First-principles data

Hg5S4Te (R3m) by MACE-MPA-0+D3(BJ) (machine-learned potential) => lowest optical phonon at the zone centre (negative if imaginary) 12.00 cm⁻¹
Sc2CoIr (P4/mmm) by r2SCAN => magnetisation 0.048 T, spin polarisation at Fermi level 18 %
KLiTeI6 (P312) by r²SCAN+rVV10 => hole mass (in the ab plane) 4.8 m_e, hole mass (along c) 7.0 m_e
monoclinic Ag2CO3 by PBEsol, with the gap widened to HSE06's => electronic permittivity with the gap widened to HSE06's 4.1, static permittivity with the gap widened to HSE06's 15.5
YTaO4 (I-4m2) by SCAN (remark: doubtful) => electron effective mass 0.50 m_e
LiCeCu2P2 (P-3m1) by r2SCAN => states at the Fermi level per eV per atom of its element (Ce 5d) 0.059, states at the Fermi level per eV per atom of its element (Ce 4f) 1.40, states at the Fermi level per eV per atom of its element (Cu 3d) 0.013, states at the Fermi level per eV per atom of its element (P 3p) 0.015
HfNb2Au6 (R-3m) by r2SCAN => plasma frequency 3.05 eV, rms Fermi velocity 4.36 ×10⁵ m/s, resistivity times mean free path 24.4 ×10⁻¹⁶ Ω m², lowest plasma frequency 2.78 eV, highest plasma frequency 3.53 eV, resistivity times mean free path along best axis 18.1 ×10⁻¹⁶ Ω m²
RaSrPdF6 (Aea2) by r2SCAN => mean Bader charge (Ra) 1.76 e, mean Bader charge (Sr) 1.75 e, mean Bader charge (Pd) 1.13 e, mean Bader charge (F) -0.77 e
pretulite (ScPO4), temperature: 300 by r²SCAN+rVV10 => lattice thermal conductivity in its best direction at 300 K by the Boltzmann equation in r2SCAN 23.95 W/(m K), mean lattice thermal conductivity with one isotope of each element at 300 K by the Boltzmann equation in r2SCAN 18.42 W/(m K), share of the heat-carrying phonons' scattering that is by four-phonon collisions at 300 K by the Boltzmann equation in r2SCAN 6.2 %, free path beyond which half of the heat is carried at 300 K by the Boltzmann equation in r2SCAN 31.8 nm, lattice thermal conductivity along a at 300 K by the Boltzmann equation in r2SCAN 15.61 W/(m K), lattice thermal conductivity along b at 300 K by the Boltzmann equation in r2SCAN 15.61 W/(m K)
Hf2RhAu6 (C2/m) by r2SCAN => electrons per atom (filled shells, Hf 5d) 3.0, band centre from the Fermi level (filled shells, Hf 5d) -3.56 eV, electrons per atom (filled shells, Rh 4d) 8.5, band centre from the Fermi level (filled shells, Rh 4d) -2.85 eV, electrons per atom (filled shells, Au 5d) 9.6, band centre from the Fermi level (filled shells, Au 5d) -5.11 eV
WTe2 (P-6m2) by r²SCAN + spin-orbit coupling (remark: The undoped crystal's own electrons and holes change the coefficient by 10 μV/K or more up to 10¹⁹ per cm³ at 900 K, and the second set's often at heavier doping and lower temperature too. Those values hang on the gap, and on giving electrons and holes the same relaxation time. r2SCAN usually makes a gap too narrow. HSE06 gives these bands a gap of 0.97 eV) => undoped conductivity over relaxation time (600 K) 0.0048 ×10¹⁸ per Ω m s, undoped conductivity over relaxation time (900 K) 0.11 ×10¹⁸ per Ω m s
CoMnFeO4 (P4122) by r²SCAN+U => electron effective mass 1.40 m_e
RhGeTe (Pbca) by r²SCAN+rVV10 => bulk modulus 124 GPa
SiC (111)B [F-43m]/hexagonal K3Bi (0001) heterojunction by r²SCAN+rVV10 with HSE06 band edges => conduction offset (film less substrate) 1.74 eV
BaSn2P2 (P4_2mc) by r²SCAN+rVV10 => energy above hull 55 meV/atom, cohesive energy 3.81 eV/atom, density 4.88 g/cm³, formation energy with spin-orbit coupling -0.562 eV/atom
LaSmTa2O8 (P2) by r2SCAN => highest vibration at Γ, without the longitudinal shift 802 cm⁻¹, scattering efficiency of the strongest Raman line between 120 and 400 cm⁻¹ 80.3 10⁻⁹ per cm and steradian, share of the strongest Raman line between 120 and 400 cm⁻¹ in the spectrum's area 10 %, scattering efficiency of all the Raman lines between 120 and 400 cm⁻¹, longitudinal ones aside 312.0 10⁻⁹ per cm and steradian
I41/amd ZrSiO4(110) on Pmn21 Cu3AsS4(110) by r²SCAN+rVV10 => work of separation 0.412 J/m², shortest distance across 2.04 Å, interface dipole 0.152 eV
Rb2Ba2US6 (C2/m) by r²SCAN+rVV10 shifted to the HSE06 gap => theoretical onset above band gap 0.36 eV, onset of direct absorption at 10 per μm 2.86 eV, direct absorption at 589 nm 0.00 per μm, efficiency of an ideal solar cell 0.5 μm thick by direct absorption 7.3 %
CaCo2BP (I4mm) by r2SCAN => electrons per atom (filled shells, Co 3d) 7.9, band centre from the Fermi level (filled shells, Co 3d) -2.41 eV, electrons per atom (filled shells, B 2p) 2.7, band centre from the Fermi level (filled shells, B 2p) -3.52 eV, electrons per atom (filled shells, P 3p) 4.0, band centre from the Fermi level (filled shells, P 3p) -4.54 eV
Zr2Pd in contact with ZnTe (001) by r²SCAN with HSE06 band edges (remark: this method failed its lab check) => electron barrier 1.12 eV, hole barrier 0.84 eV
junction between In0.125Al0.875As0.8125P0.1875 and GaAs, pseudomorphic on GaAs(001) by HSE06 + spin-orbit coupling => electron barrier from the first layer into the second -0.106 eV, hole barrier from the first layer into the second -0.515 eV, theoretical first layer's gap 1.926 eV, theoretical second layer's gap 1.304 eV
TiGeO4 (Cmmm), O vacancy, site 4h at 0.2 0 0.5 by r²SCAN with HSE06 band edges (remark: further charges may be stable) => unpaired electrons (charge +2) 0.00, unpaired electrons (charge +1) 1, unpaired electrons (charge 0) 0.00
Lu2CoGe6 (Amm2) by r2SCAN => formation energy -0.4 eV/atom
Ba2La2Se5 (Cmce) by r²SCAN+rVV10 => vibrational free energy (50 K) 20 meV/atom, vibrational free energy (100 K) 13 meV/atom, vibrational free energy (200 K) -14 meV/atom, vibrational free energy (298 K) -53 meV/atom, vibrational free energy (600 K) -216 meV/atom, vibrational free energy (1000 K) -492 meV/atom